compound & symmetry & system & theory & remark & result & lab value \\
\hline
LuPd₄ & I4/m & - & HSE03 & - & volume per atom 16.6 Å3/atom & - \\
ScGeSb₃Te₇ & P3m1 & neutral Te-site vacancy (site 7 of 7), supercell size: 36 atoms & rVV10 & doubtful & net spin magnetisation per cell 0.206 μB; largest atomic spin magnetic moment 0.030 μB & - \\
TaCoAl₂ & P4/mmm & - & r2SCAN & - & Re(ε) at 633 nm 0.40; Im(ε) at 633 nm 19 & - \\
La₃Mg₂Au₂Si₄ & Immm & - & r2SCAN & - & Re(ε) at 633 nm 7.9; Im(ε) at 633 nm 21 & - \\
Cu₃O₄ & P2₁/c & - & r²SCAN+U & - & total magnetic moment per atom 0.00 μB per atom & - \\
Ruddlesden–Popper Cs₃Cd₂Cl₇ & - & - & SevenNet-0 (machine-learned potential) & - & volume per atom 33.2 Å3/atom & - \\
RbKF2 & R-3m & - & PBEsol & - & lowest Γ-point phonon frequency excluding acoustic modes (imaginary reported as negative) 88.84 1/cm; average ε_∞ 2.091; static refractive index n(0) averaged over directions 1.446; refractive index difference n_e − n_o -0.002 & - \\
Sc₅Hf₂Zr₄ & C2/m & - & r2SCAN & - & unscreened Drude plasma energy 2.83 eV; smallest eigenvalue of the unscreened plasma frequency tensor 2.35 eV; lowest plasmon excitation energy 6.95 eV; opaque-surface solar absorptance α_sol 43 %; luminous transmittance of a 10 nm thick film 22 %; hyperbolic window width 0.00 eV & - \\
LuAlO₃ & Pnma & - & DD-r²SCANH with spin-orbit coupling & - & DD-r²SCANH direct–fundamental gap difference E_g,dir − E_g 0.00 eV & - \\
ZnSb₂F₁₂ & P-1 & - & r²SCAN and r²SCAN+rVV10 & - & frequency of the highest polar LO mode 724 1/cm & - \\
palmierite (K₂Pb(SO₄)₂) & - & electrons & HSE06 + SOC & - & thermoelectric power at 900 K and a carrier density of 1e+18 cm⁻³ -793 μV/K; thermoelectric power at 900 K and a carrier density of 1e+19 cm⁻³ -594 μV/K; thermoelectric power at 900 K and a carrier density of 1e+20 cm⁻³ -396 μV/K; thermoelectric power at 900 K and a carrier density of 1e+21 cm⁻³ -193 μV/K & - \\
CaAg₂In & P4/mmm & - & r2SCAN & - & lowest Γ-point phonon frequency excluding acoustic modes (imaginary reported as negative) 40.70 1/cm & - \\
LaScCu₂Sn₂ & P-3m1 & - & r2SCAN & - & magnitude of the Sc quadrupole coupling constant 0.602 MHz; highest Sc NQR frequency 0.129 MHz; copper electric field gradient (V_zz) 1.63 ×10²¹ V/m²; copper electric field gradient (EFG) asymmetry parameter 0.00; magnitude of the Cu quadrupole coupling constant 8.69 MHz; highest Cu NQR frequency 4.34 MHz & - \\
In4S3Se3 & Pm & sheet, 1 layer & rVV10 & - & cleavage energy 0.42 J/m² & - \\
Ac₃Mg₂TaO₉ & P-3m1 & - & r2SCAN & - & electron effective mass for density of states calculations 1.2 m₀; effective density of states in the conduction band at 300 K 3.3e+19 cm^-3; ΔE to next CB 0.00 eV; hole effective mass m_h* 2.3 m₀; m_h* (DOS) 4.3 m₀; effective density of states in the valence band at 300 K 2.3e+20 cm^-3 & - \\
Pd₃Te₄ & C2/m & - & r2SCAN & - & bulk modulus B_0 78 GPa & - \\
SrPtN & P4₂/mmc & - & r2SCAN & - & unscreened Drude plasma energy 4.71 eV; smallest eigenvalue of the unscreened plasma frequency tensor 1.07 eV; lowest plasmon excitation energy 12.95 eV; plasmonic quality factor −ε_1/ε_2 at 633 nm 0.06; opaque-surface solar absorptance α_sol 48 % & - \\
Sc6Ir5Pt & Cmmm & (010) surface, 19.9 Å film & r²SCAN+SOC & - & work function φ 4.06 eV & - \\
Bi₂Ge₃O₉ & P6₃/m & W replacing Bi, 1-in-4 replacement & sX-LDA & doubtful & calculated maximum bandgap in the neighbourhood of the Fermi energy 2.176 eV & - \\
GaFe & Pm-3m & - & WC & - & total magnetic moment per atom 0.32 μB per atom & - \\
TiCr₂B₄ & Immm & - & r2SCAN & - & maximum spin moment within an atomic sphere 1.33 μB & - \\
3R-WS2 & R3m & - & r²SCAN+D3(BJ) & - & lattice parameter a 3.169 Å; c 18.58 Å; calculated density 7.643 g cm⁻³; avg. NN distance r_NN 2.404 Å; mean nearest-neighbour (NN) distance of tungsten for a coordination number of 6 2.404 Å & a = 3.162, c = 18.5 Å (rhombohedral), density = 7.73 g/cm³ (3R) \\
Re2AlGaSi2 & P21/m & 2 + 2 superlattice & BLYP & - & directional harmonic mean hole mass ⟨1/m_h*⟩⁻¹ 0.279 m₀ & - \\
Nb₃Ru₄Cu & I4/mmm & - & r2SCAN & - & ħΩ_p 2.8 eV; root mean square electron velocity on the Fermi surface 0.35 ×10⁶ m/s; ħω_ln 19 meV; ħω̄_2 21 meV; electron-phonon coupling constant λ times mean square phonon energy 220 meV²; energy below which phonons contribute 50% of the EPC constant λ 19 meV & - \\